Simulation summary

Formula  Symmetry  Method  Result
Si2Se3  R-3m, no. 166  rVV10  cell volume V (hexagonal axes) 324.1 Å³; number of atoms in the cell 15
WSnS2Te2  Imm2, no. 44  PET-MAD-S 1.6 (machine-learned potential)  cell volume V (24 atoms) 673.8 Å³
Zn2HfO4  Fd-3m  PET-MAD-S 1.6 (machine-learned potential)  cell volume V 646.3 Å³; number of atoms in the cell 56
lanthanum copper oxyselenide  P4/nmm, no. 129  r2SCAN  cell volume V 145.1 Å³; number of formula units Z 2; volume per atom 18.14 Å³
Mg2InUS6  R3, no. 146  r2SCAN  cell volume V (hexagonal axes, 30 atoms) 660.3 Å³
Tc3FeGa4  P4/mmm, no. 123  r2SCAN  cell volume V 111.4 Å³; number of formula units Z 1
Nb3B4  Immm, no. 71  PBEsol  cell volume V (Z = 2) 144.1 Å³
Ba2PdO3  Immm  MACE-MPA-0 (machine-learned potential)  cell volume V 218.0 Å³; number of formula units Z 2
LiSn2BrCl4  C2/m  r²SCAN+rVV10  cell volume V (16 atoms) 389.0 Å³
La4Ni2Zn2BC  I4/mmm, no. 139  MACE-MPA-0 (machine-learned potential)  cell volume V (Z = 2) 431.6 Å³
PtCuAl2  P-6m2, no. 187  MACE-MPA-0 (machine-learned potential)  cell volume V (Z = 1) 58.31 Å³; volume per atom 14.58 Å³
La3Ag2NiGa2Sn  Ima2, no. 46  PBEsol  cell volume V 802.8 Å³; number of atoms in the cell 36; volume per atom 22.30 Å³
BaFeTe3  Amm2, no. 38  r2SCAN  cell volume V (10 atoms) 318.7 Å³; volume per atom 31.87 Å³
YCoMnF7  P212121, no. 19  r²SCAN+U  cell volume V (40 atoms) 498.4 Å³; volume per atom 12.46 Å³
cubic calcium titanate  Pm-3m, no. 221  r2SCAN  cell volume V 57.15 Å³; number of atoms in the cell 5; volume per atom 11.43 Å³
Y9Sb7O24  Cmm2, no. 35  r2SCAN  cell volume V 2470 Å³; number of atoms in the cell 160
C15 NbCr2  Fd-3m  PET-OMAD-S (machine-learned potential)  cell volume V (Z = 8) 324.6 Å³; volume per atom 13.52 Å³
RhPt6Cu  P4/mmm, no. 123  r2SCAN  cell volume V (Z = 1) 117.7 Å³
Ga2GeO5  Pnnm, no. 58  r2SCAN  cell volume V 393.0 Å³; number of formula units Z 4
Li5AgSi2  P-4m2, no. 115  r2SCAN  cell volume V 115.4 Å³; number of atoms in the cell 8; volume per atom 14.42 Å³
Pd  Fm-3m  PBEsol  cell volume V 58.31 Å³; number of atoms in the cell 4
PtRh4Ni3  Pmm2, no. 25  PBEsol  cell volume V (Z = 1) 101.5 Å³
w-indium nitride  -  r2SCAN  cell volume V 62.56 Å³; number of formula units Z 2
ordered Hg0.5Zn0.5SnBi2  I-4, no. 82  PET-OMAD-S (machine-learned potential)  cell volume V 571.6 Å³; number of atoms in the cell 16; volume per atom 35.73 Å³
CoNi3Si2  P21/m, no. 11  LDA  cell volume V 123.7 Å³; number of formula units Z 2
LiYAuTl  F-43m, no. 216  LDA  cell volume V (Z = 4) 305.3 Å³
La8Ti7IrNb7MoO48  P1  r²SCANh  cell volume V (Z = 1) 904.3 Å³
Ba2H2O2ClBr  P3m1, no. 156  r2SCAN  cell volume V (8 atoms) 183.4 Å³
SnGeSi6  P-42m, no. 111  LDA  cell volume V 173.8 Å³; number of formula units Z 1; volume per atom 21.72 Å³
MgZnAl4S8  F-43m, no. 216  MACE-MPA-0 (machine-learned potential)  cell volume V 1050 Å³; number of formula units Z 4
CsK2At3  P-3m1  optB88-vdW  cell volume V 309.3 Å³; number of formula units Z 1
HgCdPCl  Pmma, no. 51  r²SCAN+rVV10  cell volume V (16 atoms) 438.9 Å³; volume per atom 27.43 Å³